DFT results

1. Bi2O4Sr (space group C2/m, monoclinic), Bi–Sr antisite pair, charge: 0: r2SCAN+rVV10 energy to exchange two nearby atoms 1.28 eV
2. B2MgNi3 (space group P6422, hexagonal), Mg–Ni antisite pair, charge: 0: DFT (r2SCAN) energy to exchange two nearby atoms 2.33 eV
3. NbPt3 (space group Pmmn, orthorhombic), Nb–Pt antisite pair, charge: 0: DFT (r2SCAN) energy to exchange two nearby atoms 2.29 eV
4. InNTi4 (space group Cmcm, orthorhombic), In–Ti antisite pair, charge: 0: DFT (r2SCAN) energy to exchange two nearby atoms 2.13 eV
5. H9Ni2Zr4 (space group P-1, triclinic), Ni–Zr antisite pair, charge: 0: DFT (r2SCAN) (remark: ends as another defect, in which an exchanged atom lies far from the site that it was given) energy to exchange two nearby atoms 3.19 eV
6. Bi3In5S12 (space group C2/m), Bi and In on each other's sites, charge: 0: DFT (r2SCAN) energy to exchange two nearby atoms 0.70 eV
7. Bi12O20Ti (space group I23, cubic), Bi–Ti antisite pair, charge: 0: DFT (r2SCAN) energy to exchange two nearby atoms 1.49 eV
8. Fe3Al13 (space group R3c), Al and Fe on each other's sites, charge: 0: DFT (r2SCAN) energy to exchange two nearby atoms 0.99 eV
9. Sr2FeO3F (space group P4/nmm), Fe and Sr on each other's sites, charge: 0: r2SCAN+U energy to exchange two nearby atoms 4.29 eV
10. BaFGaO4Sr2 (space group I4/mcm, tetragonal), Ba–Sr antisite pair, charge: 0: DFT (r2SCAN) energy to exchange two nearby atoms 0.84 eV
11. C6LaN9 (space group Cmcm, orthorhombic), C–N antisite pair, charge: 0: DFT (r2SCAN) energy to exchange two nearby atoms 1.85 eV
12. As2Te2S (space group R-3m), As and Te on each other's sites, charge: 0: r2SCAN+rVV10 energy to exchange two nearby atoms 0.52 eV
13. mu-Nb6Fe7 (space group R-3m), Fe and Nb on each other's sites, charge: 0: DFT (r2SCAN) energy to exchange two nearby atoms 0.50 eV
14. B2CRh2Y (space group I4/mmm, tetragonal), B–Rh antisite pair, charge: 0: DFT (r2SCAN) energy to exchange two nearby atoms 4.02 eV